First-principles data

compound  space group  functional  shortfall of the RPA's cohesive energy [eV per atom]
ordered Ba0.75Ca0.25O  Amm2, #38  derived from diffusion Monte Carlo on cohesion (with LDA's fixed nodes) and from the RPA on formation and cohesion (on r2SCAN's orbitals)  0.16
α-AlF3  -  derived from diffusion Monte Carlo on cohesion (with LDA's fixed nodes) and from the RPA on formation and cohesion (on r2SCAN's orbitals)  0.26
CaO  -  derived from diffusion Monte Carlo on cohesion (with LDA's fixed nodes) and from the RPA on formation and cohesion (on r2SCAN's orbitals)  0.28
Al2Be3C3  R-3m, #166  derived from diffusion Monte Carlo on cohesion (with LDA's fixed nodes) and from the RPA on formation and cohesion (on r2SCAN's orbitals)  0.27